Calculated properties

formula  symmetry  method  remark  energy of formation [eV/atom]
Ta₄NiGa  No. 97  r²SCAN  -  -0.25
Mn₂PAs  No. 31  r²SCAN  doubtful: it includes the strain energy of another functional's geometry  -0.36
PbMg₄Te₂Se₃  No. 8  PBEsol  -  -0.86
AgPAsN  P1  rMS-RPBEl  doubtful: it includes the strain energy of another functional's geometry  0.22
Ge₃AsO₄F₃  No. 146  HSE06  doubtful: it includes the strain energy of another functional's geometry  -1.57
Rh₂Si  No. 62  PBE  -  -0.72
Na4GeSe4·14H2O  C2  r2SCAN+rVV10  -  -1.08
Ca₂Ni₃Ge₂  No. 51  r²SCAN  -  -0.52